Calculated properties

Formula & Symmetry & System & Method & Average lattice thermal conductivity at 300 K from the Boltzmann transport equation with a machine-learned potential [W/(m·K)] & κ_L along the highest-κ_L direction (BTE, MLIP, 300 K) [W/(m·K)] & Lattice contribution to the thermal conductivity at 300 K, minimized over direction (Boltzmann equation, ML interatomic potential) [W/(m·K)] & MLIP-based Boltzmann-transport lattice thermal conductivity anisotropy (highest/lowest direction) at 300 K & Average isotopically pure lattice thermal conductivity at 300 K (BTE, machine-learning potential) [W/(m·K)] & Mean relative phonon linewidth at 300 K (BTE, machine-learning potential) [%] & measured \\
\hline
CsCu4InSnAs4Se12 & I-4, #82 & temperature: 300 & Boltzmann equation in PET-MAD, on a structure that the potential relaxed and DFT didn't & 0.89 & 0.94 & 0.80 & 1.17 & 0.90 & 3.80 & - \\
yttrium orthovanadate & I41/amd, #141 & temperature: 300 & Boltzmann equation in PET-MAD, on a structure that the potential relaxed and DFT didn't & 9.21 & 12.93 & 7.35 & 1.76 & 9.23 & 1.81 & thermal conductivity 9.6 W/(m K) (zircon, single crystal, along a, 300 K, undoped) \\
LiCaAlF6 & P-31c & temperature: 300 & Boltzmann equation in PET-MAD, on a structure that the potential relaxed and DFT didn't & 4.60 & 4.77 & 4.51 & 1.06 & 4.60 & 3.51 & thermal conductivity 5.5 W/(m K) (single crystal) \\
Rb3Ag2GaS4 & P21/c, #14 & temperature: 300 & Boltzmann equation in PET-MAD, on a structure that the potential relaxed and DFT didn't & 0.40 & 0.47 & 0.34 & 1.39 & 0.40 & 4.27 & - \\
PbCdSiS4 & Fdd2, #43 & temperature: 300 & Boltzmann equation in PET-MAD, on a structure that the potential relaxed and DFT didn't & 0.44 & 0.46 & 0.42 & 1.11 & 0.44 & 4.93 & - \\
CaZn2Ga2As4 & P-3m1, #164 & temperature: 300 & Boltzmann equation in PET-MAD, on a structure that the potential relaxed and DFT didn't & 3.43 & 4.83 & 0.61 & 7.86 & 3.48 & 2.13 & - \\
two-layer pseudowollastonite (CaSiO3) & C2/c & temperature: 300 & Boltzmann equation in PET-MAD, on a structure that the potential relaxed and DFT didn't & 1.51 & 1.66 & 1.40 & 1.18 & 1.52 & 7.46 & CaSiO3 (wollastonite, P-1): thermal conductivity 4.03 W/(m K) (polycrystal, 298 K, mineral aggregate, average over orientations) \\
BaAg2Te2 & Pnma, #62 & temperature: 300 & Boltzmann equation in PET-MAD, on a structure that the potential relaxed and DFT didn't & 0.421 & 0.53 & 0.36 & 1.45 & 0.42 & 7.86 & - \\
Cu3TaTe3Se & R3m & temperature: 300 & Boltzmann equation in PET-MAD, on a structure that the potential relaxed and DFT didn't & 5.19 & 5.49 & 5.04 & 1.09 & 5.25 & 1.70 & - \\